DFT results

r2SCAN meta-GGA run on Li2SrGeO4 (lithium strontium germanate) (No. 121) finished: total magnetic moment = 0.00 μB per formula unit
r²SCAN+rVV10 run on PtCuCo (No. 216) (remark: another spin order may be lower) finished: total magnetic moment per formula unit = 2.50 μB
r2SCAN meta-GGA run on Ti3C2Se2 (No. 166) finished: net magnetisation = 0.00 μB per formula unit
r2SCAN meta-GGA run on Ba2OS (No. 62) finished: total magnetic moment per formula unit = 0.00 μB
r2SCAN meta-GGA run on LaRh3In2 (No. 191) finished: total magnetic moment per formula unit = 0.00 μB
r2SCAN meta-GGA run on Zr3Ta2CuSn3 (P63/mcm) finished: net magnetisation = 0.00 μB per formula unit
r2SCAN meta-GGA run on Fe3GeN (No. 115) finished: net moment per formula unit = 0.00 μB
r2SCAN meta-GGA run on CoNi15 (P4/mmm) finished: net magnetisation = 12.77 μB per formula unit
r2SCAN meta-GGA run on Sc2Zr5O13 (No. 146) finished: total magnetic moment = 0.00 μB/formula unit
r²SCAN+U run on anatase HfO2 (I41/amd) finished: magnetic moment per formula unit = 0.00 μB
r²SCAN+rVV10 run on KSrP (No. 129) finished: net magnetic moment = 0.00 μB per formula unit
DFT (PBEsol) run on Cu4PdO8 (No. 216) (remark: another spin order may be lower) finished: total magnetic moment per formula unit = 3.62 μ_B
r2SCAN meta-GGA run on rhombohedral LaNiO3 finished: magnetic moment = 1.0 μB per formula unit
r²SCAN+D4 run on BPH3F5 (No. 2) finished: magnetic moment per formula unit = 0.00 μB
r2SCAN meta-GGA run on NbMo6S8 (No. 1) finished: total magnetic moment per formula unit = 0.00 μB
r2SCAN meta-GGA run on Fe2NiGa (F-43m) finished: total spin moment per formula unit = 5.29 μB
r²SCAN-L run on NiCu12Ga3 (No. 229) finished: net magnetic moment = 0.00 μB per formula unit
r2SCAN meta-GGA run on PtSiS (P213) finished: net magnetic moment = 0.00 μB per formula unit
r2SCAN meta-GGA run on Hf3Pd2PtGa3 (No. 174) finished: magnetic moment = 0.00 μB per formula unit
HSE12 run on Co3PtN (No. 115) (remark: not the ground state) finished: magnetic moment per formula unit = 0.21 μB
r²SCAN+rVV10 run on LaCuTeS (No. 14) finished: net magnetic moment = 0.00 μB per formula unit
r2SCAN meta-GGA run on CrMnB2 (No. 38) finished: magnetic moment = 0.00 μB per formula unit
DFT (PBE) run on FeZn2 (No. 123) finished: magnetic moment = 0.00 μB per formula unit
r2SCAN meta-GGA run on YHfGe2N5 (No. 11) finished: magnetic moment = 0.00 μB/formula unit